Calculated properties

CuCd(SeO3)2 [P2_1/c] by rev-vdW-DF2 => unit cell volume 572.4 Å³, number of formula units Z 4